According to ensemble Monte Carlo (on r2SCAN's valleys corrected by HSE06), LaYTe3 (#63) has an electron mobility along the field by Monte Carlo of 120 cm²/(V s) and a mean velocity of electrons over their first 50 nm at 100 kV/cm of 1.06 10⁷ cm/s.
At the ensemble Monte Carlo (on r2SCAN's valleys corrected by HSE06) level, NaCuSi6As6 (P2/m) (bands: hse06, direction: fastest, kelvin: 300, field: 100, length: 50) shows an electron mobility along the field by Monte Carlo of 420 cm²/(V s).